DFT results

wurtzite GaN (space group P63mc) / LDA / volume of the conventional unit cell (Z = 2): 45.99 Å³
GaAlN2 (space group P2/m) / MACE-MPA-0 (machine-learned potential) / unit cell volume: 109.1 Å³ / number of formula units Z: 3 / volume per atom: 9.088 Å³
Cr2As (space group P4/nmm) / PBEsol (remark: doubtful) / unit-cell volume: 76.64 Å³ / number of atoms in the cell: 6
LaAlSn (space group P-6m2) / AM05+SOC / unit cell volume (3 atoms): 77.20 Å³ / volume per atom: 25.73 Å³